DFT results

r2SCAN+rVV10 shifted to the HSE06 gap run on Ba2ZnCoO2Te2 (P3m1) finished: refractive index for 589 nm light polarised normal to the c axis = 2.47, refractive index for 589 nm light polarised parallel to the c-axis = 2.21
HSE06 run on K2MnSe2S (P-1) finished: calculated VBM–CBM gap = 0.91 eV
r2SCAN run on Sc2CoGeSi (C2/m) finished: cell volume per atom = 16.4 Å^3/atom
HSE06 + spin-orbit coupling run on BaAg2SiTe2Se2 (C2), electrons finished: (S²σ/τ)_max at T = 300 K subject to abs(S) ≥ 100 μV/K = 2.6 ×10¹⁰ W/(m K² s), (S²σ/τ)_max at T = 600 K subject to abs(S) ≥ 100 μV/K = 7.2 ×10¹⁰ W/(m K² s), (S²σ/τ)_max at T = 900 K subject to abs(S) ≥ 100 μV/K = 19 ×10¹⁰ W/(m K² s)
r2SCAN+U run on Sr2Ni(PO4)2 (P21/c, no. 14) finished: rate of change of the band gap with pressure = -1.7 meV/GPa, calculated dE_g/d ln V = 0.12 eV, relative change in magnetic moment per unit volumetric strain, (dM/M)/(dV/V) = -0.01, bulk modulus = 74.6 GPa
r2SCAN run on HfNb15 (Pm-3m, no. 221) finished: small-sphere absorption in water over the 400–700 nm range = 14 μm²/μm³, small-sphere absorption in water over the 700–1350 nm range = 4.1 μm²/μm³
r2SCAN run on SrY2RhO6 (P21/c, no. 14), (001) facet, outermost layer YO, subsurface YO finished: vacuum work function = 3.80 eV
r2SCAN run on double perovskite Sr2HoNbO6, calculated at 300 K finished: lattice thermal conductivity along the a axis = 2.8 W m⁻¹ K⁻¹, κL,b = 2.8 W m⁻¹ K⁻¹, c-axis lattice thermal conductivity = 2.8 W m⁻¹ K⁻¹